DFT results

P4/nmm Ta2Se(001) on Pm-3m BaSnO3(100) by r2SCAN+rVV10 → shortest distance across 3.02 Å, interface dipole -1.19 eV
CaAl2Te4 (I422), +3% biaxial strain in the (110) plane by AM05 → computed smallest direct gap 1.466 eV
Co3Be4B2 (P-62m) by r2SCAN → density 5.44 g/cm³, energy above competing phases 110 meV/atom, cohesive energy 4.80 eV/atom, states at Fermi level 0.28 per eV per atom
Co3FeSe4 (Cm) by r2SCAN → log moment slope with log volume 0.47, hydrostatic bulk modulus 32.9 GPa
non-crystalline Ti19.8Bi16.2O64 by r2SCAN+rVV10 (remark: a learned potential made the glass; this method failed its lab check; its conductivities tend to be low) → Allen-Feldman thermal conductivity (100 K) 0.345 W/(m K), Allen-Feldman thermal conductivity (150 K) 0.496 W/(m K), Allen-Feldman thermal conductivity (200 K) 0.608 W/(m K), Allen-Feldman thermal conductivity (250 K) 0.689 W/(m K), Allen-Feldman thermal conductivity (400 K) 0.820 W/(m K), Allen-Feldman thermal conductivity (500 K) 0.860 W/(m K)
Cu6Mn9O20 (C2/m) by r2SCAN+U → largest atomic moment 3.46 μB, magnetisation 0.92 T, size of the spin polarisation at Fermi level 100 %, lead of parallel spins over the best other order -8 meV per magnetic atom
Y4AlGe8 (Pmm2) by r2SCAN → width of hyperbolic range 0.00 eV, mean interband ε2 from 800 to 2500 nm 54
VTl2F4 (I4/mmm) by PBEsol → magnetic moment 0.4 μB per atom
Cs2SrV4O12 (P4/mmm), (100) slab, terminated by half a layer of CsSr over 4 O, from the bulk band edges by HSE06 → surface ionization energy 5.6 eV
C18H16N4O2S (P1) by r2SCAN+rVV10 → mean Bader basin volume (C) 9.3 Å³, mean Bader basin volume (H) 5.7 Å³, mean Bader basin volume (O) 17.9 Å³, mean Bader basin volume (N) 14.7 Å³, mean Bader basin volume (S) 24.9 Å³
PdNi2Al (P4/mmm) by MACE-MPA-0 (machine-learned potential) → formation energy -0.5 eV per atom
Fe2O(BO3) (P21/c) by r2SCAN+U → elastic constant (C46) 0.0 GPa
P4/nmm BaZrN2(001) on P-42m AgIn5Se8(001) by r2SCAN+rVV10 → work of separation 0.73 J/m², shortest distance across 2.12 Å, interface dipole -2.21 eV
Fe2Ni2Ga (R-3m) by r2SCAN → site moments (Fe) 2.86 μB, site moments (Ni) 0.63 μB, site moments (Ga) -0.05 μB
LiPuN2 (I41/amd) by r2SCAN → sizes of spin moments (with spin-orbit coupling, Pu) 2.75 μB, sizes of spin moments (with spin-orbit coupling, N) 0.19 μB, net spin moment (with spin-orbit coupling) 2.83 μB per formula unit
LiNbO3-type magnesium metatitanate (R3c) by r2SCAN → mean linear thermal expansion (100 K) 2.2 ppm/K, mean linear thermal expansion (200 K) 5.9 ppm/K, mean linear thermal expansion (300 K) 7.8 ppm/K, mean linear thermal expansion (400 K) 8.8 ppm/K, mean linear thermal expansion (500 K) 9.3 ppm/K, mean linear thermal expansion (700 K) 9.7 ppm/K; vs experiment: MgTiO3 (R-3): linear thermal expansion coefficient = 9.2 10⁻⁶/K (313 to 673 K, commercial dielectric ceramic grade)